Calculations on an atomically thin sheet of LiH2N in C2/c, No. 15 (layer count 1) with rVV10 yield a cleavage energy of 0.23 J/m².